{"formula": "HfTi2VO8", "sg": "#115", "xc": "DFT-r2SCAN", "unit cell volume [Å³]": 142.1, "number of atoms in the cell": 12}
{"formula": "Al3Ni2", "sg": "#71", "xc": "r2SCAN+rVV10", "unit cell volume [Å³]": 129.2, "number of atoms in the cell": 10}